First-principles data

Mg15ZnS16 [Im-3m, cubic]
functional: r²SCAN, without spin-orbit coupling, over all directions
mean electron effective mass: 0.35 m_e

1T-hafnium diselenide, +4.5% [1-100] uniaxial strain
functional: r²SCAN+rVV10
mean electron effective mass: 0.48 m_e